First-principles data

[AM05] Zn3Al (Cmmm, #65): formation energy = 0.0 eV/atom
[r2SCAN+rVV10] AgSe2 (Pa-3, #205): calculated band gap = 0.0 eV